## Ga3AlAs3Sb (space group Cm)
DFT (PBEsol) results
volume of the unit cell: 386.6 Å³
number of formula units Z: 2

## Th-Tc-Al compound ThTcAl (space group Imma)
r2SCAN+rVV10 results
cell volume: 236.4 Å³
number of formula units Z: 4

## radium chromium tungsten oxide Ra2CrWO6 (space group Cmc21)
r2SCAN+U+rVV10 results
unit cell volume: 569.6 Å³
number of atoms in the cell: 40

## lithium gallium selenide Li5GaSe4 (space group I-42m)
HSE06 hybrid DFT results
unit-cell volume (Z = 2): 404.8 Å³